DFT results

formula; symmetry; functional; result
CrFe3As3 (chromium iron arsenide); C2/m, No. 12; r2SCAN+rVV10; "conventional cell volume 417.8 Å³; number of atoms in the cell 28"
lithium aluminum diselenide; I-42d, No. 122; DFT-r2SCAN; "conventional cell volume (Z = 4) 371.0 Å³; volume per atom 23.19 Å³"